crystal  symmetry  theory  result
EuBi2S4  Pnma  r2SCAN  volume magnetization μ$_{0M}$ 0.47 T
orthorhombic Zr$_{3}$Te  Amm2, #38  r2SCAN  average volume per atom 24.5 A^3/atom
C4H6CaN6O8P2  P21/c  r2SCAN+rVV10  mean atoms-in-molecules (AIM) basin volume for Ca 11.7 Å3; mean atoms-in-molecules (AIM) basin volume for C 4.3 Å3; mean atoms-in-molecules (AIM) basin volume for P 3.2 Å3; mean atoms-in-molecules (AIM) basin volume for O 18.9 Å3; mean atoms-in-molecules (AIM) basin volume for N 15.7 Å3; mean atoms-in-molecules (AIM) basin volume for H 2.6 Å3
hexagonal TiCrAs  P$\bar{6}$2m, #189  r2SCAN  bulk elastic modulus 118 GPa